{"formula": "Na4PbGe2Te6", "sg": "C2", "xc": "DFT-HSE06", "calculated direct band gap [eV]": 1.80, "calculated fundamental gap including spin–orbit effects [eV]": 1.33, "calculated lowest direct bandgap including spin-orbit interaction [eV]": 1.62}
{"formula": "ZrVO4", "sg": "I4_1/a, No. 88", "xc": "DFT-HSE06", "calculated direct band gap [eV]": 2.17}